Calculated properties

r2SCAN gives monoclinic DyMoO₄F [P2₁/c] an rms displacement of Dy along the a axis at 298 K of 0.074 Å, a square root of the b-axis mean-square displacement of Dy at 298 K of 0.078 Å, a √⟨u_c²⟩ of Dy at 298 K of 0.068 Å, an rms displacement of Mo along the a axis at 298 K of 0.078 Å, a square root of the b-axis mean-square displacement of Mo at 298 K of 0.069 Å and a √⟨u_c²⟩ of Mo at 298 K of 0.075 Å.
r2SCAN gives Ag2CdSiS4 [Pmn21] an rms displacement of Si along the a axis at 298 K of 0.102 Å, a square root of the b-axis mean-square displacement of Si at 298 K of 0.107 Å, a √⟨u_c²⟩ of Si at 298 K of 0.104 Å, an rms displacement of S along the a axis at 298 K of 0.130 Å, a square root of the b-axis mean-square displacement of S at 298 K of 0.125 Å and a √⟨u_c²⟩ of S at 298 K of 0.124 Å.
r2SCAN gives N-melilite (Y₂Si₃O₃N₄) a √⟨u_c²⟩ of N at 298 K of 0.071 Å and an rms thermal displacement of N atoms normal to the c axis at 298 K of 0.080 Å.
r2SCAN predicts that hexagonal YbCd₂ [P6₃/mmc] has a √⟨u_c²⟩ of Yb at 298 K of 0.107 Å, an rms thermal displacement of Yb atoms normal to the c axis at 298 K of 0.109 Å, a √⟨u_c²⟩ of Cd at 298 K of 0.107 Å and an rms thermal displacement of Cd atoms normal to the c axis at 298 K of 0.113 Å.
r2SCAN+rVV10 predicts that monoclinic Ag₂HgGeTe₃Se [Cm] has an rms displacement of Ge along the a axis at 298 K of 0.130 Å, a square root of the b-axis mean-square displacement of Ge at 298 K of 0.117 Å, an rms displacement of Te along the a axis at 298 K of 0.161 Å and a square root of the b-axis mean-square displacement of Te at 298 K of 0.148 Å.
r2SCAN+rVV10 gives monoclinic Cs₅TlCl₆ [C2/m] an rms displacement of Cl along the a axis at 298 K of 0.206 Å, a square root of the b-axis mean-square displacement of Cl at 298 K of 0.205 Å and a √⟨u_c²⟩ of Cl at 298 K of 0.208 Å.
r2SCAN+U gives Zn3Fe8GaO16 [Pm] an rms displacement of Ga along the a axis at 298 K of 0.063 Å, a square root of the b-axis mean-square displacement of Ga at 298 K of 0.063 Å, a √⟨u_c²⟩ of Ga at 298 K of 0.061 Å, an rms displacement of O along the a axis at 298 K of 0.072 Å, a square root of the b-axis mean-square displacement of O at 298 K of 0.071 Å and a √⟨u_c²⟩ of O at 298 K of 0.071 Å.
r2SCAN+U predicts that trigonal NiSbAsO₆ [P3̄1c] has a √⟨u_c²⟩ of O at 298 K of 0.072 Å and an rms thermal displacement of O atoms normal to the c axis at 298 K of 0.067 Å.